Calculated properties

At the r²SCAN level, Ag7Au2In2 [C2/m, monoclinic] shows an energy above the convex hull of 97 meV per atom, an energy of cohesion of 2.90 eV/atom, a total DOS at the Fermi energy of 0.29 per eV per atom, a bare electronic specific heat coefficient γ of 7.5 mJ/(mol K²), a density of 10.97 g/cm^3 and a formation energy per atom including spin-orbit coupling of -0.010 eV/atom.
At the r²SCAN level, SrTb2S4 [Pnma, orthorhombic] shows a constant-volume heat capacity (Cv, 50 K) of 50.4 J/(mol K), a constant-volume heat capacity (Cv, 100 K) of 107.1 J/(mol K), a constant-volume heat capacity (Cv, 200 K) of 150.5 J/(mol K), a constant-volume heat capacity (Cv, 298 K) of 163.1 J/(mol K), a constant-volume heat capacity (Cv, 600 K) of 171.5 J/(mol K) and a constant-volume heat capacity (Cv, 1000 K) of 173.6 J/(mol K).
According to r2SCAN+rVV10, Y6SnGe2Te3 [C2/m, monoclinic] has an energy above the convex hull of 12 meV per atom, an energy of cohesion of 5.14 eV/atom, a total DOS at the Fermi energy of 0.13 per eV per atom, a bare electronic specific heat coefficient γ of 3.7 mJ/(mol K²), a density of 5.78 g/cm^3 and a formation energy per atom including spin-orbit coupling of -1.374 eV/atom.
According to r²SCAN, SrLa2In3 [P4/mmm, tetragonal] has an energy above the convex hull of 31 meV per atom, an energy of cohesion of 3.41 eV/atom, a total DOS at the Fermi energy of 0.55 per eV per atom, a bare electronic specific heat coefficient γ of 7.86 mJ/(mol K²) and a density of 6.17 g/cm^3.
At the r²SCAN level, YCoRhGe2 [I-4m2, tetragonal] shows an energy above the convex hull of 20 meV per atom, an energy of cohesion of 5.15 eV/atom, a total DOS at the Fermi energy of 0.49 per eV per atom, a bare electronic specific heat coefficient γ of 5.75 mJ/(mol K²) and a density of 7.82 g/cm^3.
At the r2SCAN+rVV10 level, melt-quenched amorphous silicon boron oxynitride (B/(Si+B) = 0.4, N/(N+O) = 0.46) (remark: a learned potential made the glass) shows a S_vib(300 K) of 1.37 k_B per atom and a zero-point energy (ZPE) of 119 meV per atom.
According to r²SCAN, ZrZn2Al5 [I4/mmm, tetragonal] has an energy above the convex hull of 95 meV per atom, an energy of cohesion of 3.49 eV/atom, a total DOS at the Fermi energy of 0.41 per eV per atom, a bare electronic specific heat coefficient γ of 7.84 mJ/(mol K²) and a density of 4.52 g/cm^3.
According to r²SCAN, Co8Au [I4/mmm, tetragonal] has an energy above the convex hull of 91 meV per atom, an energy of cohesion of 4.49 eV/atom, a total DOS at the Fermi energy of 0.64 per eV per atom, a bare electronic specific heat coefficient γ of 13.68 mJ/(mol K²), a density of 10.65 g/cm^3 and a formation energy per atom including spin-orbit coupling of 0.082 eV/atom.
At the r²SCAN level, Pd2Zn [P-3m1, trigonal] shows an energy above the convex hull of 30 meV per atom, an energy of cohesion of 3.67 eV/atom, a total DOS at the Fermi energy of 0.25 per eV per atom, a bare electronic specific heat coefficient γ of 1.80 mJ/(mol K²) and a density of 10.72 g/cm^3.
At the r²SCAN level, Sr2RhGa7 [P-4m2, tetragonal] shows an energy above the convex hull of 60 meV per atom, an energy of cohesion of 3.40 eV/atom, a total DOS at the Fermi energy of 0.45 per eV per atom, a bare electronic specific heat coefficient γ of 10.6 mJ/(mol K²) and a density of 6.29 g/cm^3.
At the PBEsol+DMFT level, RuAg6Pd2 [Immm, orthorhombic] shows a linear specific heat coefficient γ of 59.490 mJ/(mol K²).
According to r²SCAN, Ca6SnGe2 [Immm, orthorhombic] has an energy above the convex hull of 93 meV per atom, an energy of cohesion of 3.26 eV/atom, a total DOS at the Fermi energy of 0.20 per eV per atom, a bare electronic specific heat coefficient γ of 4.14 mJ/(mol K²), a density of 3.13 g/cm^3 and a formation energy per atom including spin-orbit coupling of -0.645 eV/atom.
At the r2SCAN+rVV10 level, Sr4SnTe5 [I4] shows a vibrational entropy at 50 K of 87 J/(mol K), a vibrational entropy at 100 K of 213 J/(mol K), a vibrational entropy at 200 K of 372 J/(mol K), a vibrational entropy at 298 K of 468 J/(mol K), a vibrational entropy at 600 K of 641 J/(mol K) and a vibrational entropy at 1000 K of 768 J/(mol K).
At the PBEsol+DMFT level, Zr2CoAu3 [P4mm, tetragonal] (on the lattice of Zr2PdAu3) shows a linear specific heat coefficient γ of 26.094 mJ/(mol K²).
According to r²SCAN, HfTiZn17 [R3m, rhombohedral] has an energy above the convex hull of 30 meV per atom, an energy of cohesion of 2.00 eV/atom, a total DOS at the Fermi energy of 0.28 per eV per atom, a bare electronic specific heat coefficient γ of 12.5 mJ/(mol K²), a density of 8.05 g/cm^3 and a formation energy per atom including spin-orbit coupling of -0.098 eV/atom.
At the PBEsol+DMFT level, Mn5Pt [Cmmm, orthorhombic] (+3.38% shear strain between [001] and [100]) shows a linear specific heat coefficient γ of 69.00 mJ/(mol K²).
At the r²SCAN level, Ca2Pt6Ge3 [P-62m, hexagonal] shows an energy above the convex hull of 55 meV per atom, an energy of cohesion of 5.30 eV/atom, a total DOS at the Fermi energy of 0.39 per eV per atom, a bare electronic specific heat coefficient γ of 10.1 mJ/(mol K²), a density of 12.08 g/cm^3 and a formation energy per atom including spin-orbit coupling of -0.731 eV/atom.
According to r²SCAN, Sc6SnGe2Te3 [C2/m, monoclinic] has an energy above the convex hull of 33 meV per atom, an energy of cohesion of 4.62 eV/atom, a total DOS at the Fermi energy of 0.16 per eV per atom, a bare electronic specific heat coefficient γ of 4.7 mJ/(mol K²), a density of 5.24 g/cm^3 and a formation energy per atom including spin-orbit coupling of -1.117 eV/atom.
According to r²SCAN, Sc3GaO [Cmcm, orthorhombic] has a vibrational entropy at 50 K of 6.5 J/(mol K), a vibrational entropy at 100 K of 31.5 J/(mol K), a vibrational entropy at 200 K of 86.5 J/(mol K), a vibrational entropy at 298 K of 128.5 J/(mol K), a vibrational entropy at 600 K of 210.5 J/(mol K) and a vibrational entropy at 1000 K of 273.0 J/(mol K).
At the r2SCAN+rVV10 level, Cs3Cd2PuBr9 [P-3m1, trigonal] shows an energy above the convex hull of 55 meV per atom, an energy of cohesion of 3.11 eV/atom, a total DOS at the Fermi energy of 0.28 per eV per atom, a bare electronic specific heat coefficient γ of 9.8 mJ/(mol K²), a density of 4.90 g/cm^3 and a formation energy per atom including spin-orbit coupling of -1.625 eV/atom.
At the r²SCAN level, ZrFe6Ge6 [P6/mmm, hexagonal] shows an energy above the convex hull of 0.0 meV per atom, an energy of cohesion of 4.59 eV/atom, a total DOS at the Fermi energy of 0.19 per eV per atom, a bare electronic specific heat coefficient γ of 5.9 mJ/(mol K²) and a density of 7.92 g/cm^3.
According to r²SCAN, LiPd5Tl2 [I4/mmm, tetragonal] has an energy above the convex hull of 12 meV per atom, an energy of cohesion of 3.61 eV/atom, a total DOS at the Fermi energy of 0.41 per eV per atom, a bare electronic specific heat coefficient γ of 7.76 mJ/(mol K²), a density of 11.98 g/cm^3 and a formation energy per atom including spin-orbit coupling of -0.332 eV/atom.
At the PBEsol+DMFT level, W2MoGeC4 [P3m1] (on the lattice of W2MoSiC4) shows a linear specific heat coefficient γ of 9.088 mJ/(mol K²).
According to a learned potential, quasi-harmonic to first order, at constant pressure, on a structure that the potential relaxed and DFT didn't, Sr12Zn2Co6O25 [C2/m, monoclinic] has a MLIP-predicted specific heat at constant pressure at 300 K of 954 J/(mol K).
According to r2SCAN+U, CaNiF6 [R-3, rhombohedral] has a vibrational entropy at 50 K of 21.6 J/(mol K), a vibrational entropy at 100 K of 57.6 J/(mol K), a vibrational entropy at 200 K of 128.0 J/(mol K), a vibrational entropy at 298 K of 186.4 J/(mol K), a vibrational entropy at 600 K of 308.8 J/(mol K) and a vibrational entropy at 1000 K of 406.4 J/(mol K).
According to GGA-PBEsol, PtPd [P-6m2] has an entropy at 298.15 K of 79.90 J/(mol K).
At the r²SCAN level, Rb2USi4O12 [P-1, triclinic] shows a vibrational entropy at 50 K of 57 J/(mol K), a vibrational entropy at 100 K of 141 J/(mol K), a vibrational entropy at 200 K of 285 J/(mol K), a vibrational entropy at 298 K of 401 J/(mol K), a vibrational entropy at 600 K of 661 J/(mol K) and a vibrational entropy at 1000 K of 884 J/(mol K).
According to PBEsol+DMFT, VTiNbS6 [Cm] (-1.5% uniaxial strain along [010]) has a linear specific heat coefficient γ of 23.031 mJ/(mol K²).
According to r²SCAN, RhZn7 [Fm-3m, cubic] has an energy above the convex hull of 45 meV per atom, an energy of cohesion of 2.15 eV/atom, a total DOS at the Fermi energy of 0.31 per eV per atom, a bare electronic specific heat coefficient γ of 5.84 mJ/(mol K²) and a density of 8.49 g/cm^3.
At the GGA-PBEsol level, Cu6In2N [Fm-3m, cubic] shows a lowest optical phonon frequency at Γ (imaginary shown as negative) of 55.17 cm⁻¹, an average linear thermal expansion coefficient at 300 K of 17.18 ×10⁻⁶ K⁻¹, a macroscopic Grüneisen parameter at 300 K of 2.247, a constant-pressure heat capacity at 300 K of 222.48 J/(mol K) and an entropy at 298.15 K of 347.22 J/(mol K).
At the r2SCAN+rVV10 level, YInSeS [P-6m2, hexagonal] shows a constant-volume heat capacity (Cv, 50 K) of 42.8 J/(mol K), a constant-volume heat capacity (Cv, 100 K) of 72.8 J/(mol K), a constant-volume heat capacity (Cv, 200 K) of 91.2 J/(mol K), a constant-volume heat capacity (Cv, 298 K) of 95.6 J/(mol K), a constant-volume heat capacity (Cv, 600 K) of 98.8 J/(mol K) and a constant-volume heat capacity (Cv, 1000 K) of 99.2 J/(mol K).
According to r²SCAN, La2Ir4AlGe3 [P-4m2] has an energy above the convex hull of 27 meV per atom, an energy of cohesion of 6.06 eV/atom, a total DOS at the Fermi energy of 0.64 per eV per atom, a bare electronic specific heat coefficient γ of 15.1 mJ/(mol K²), a density of 11.49 g/cm^3 and a formation energy per atom including spin-orbit coupling of -0.895 eV/atom.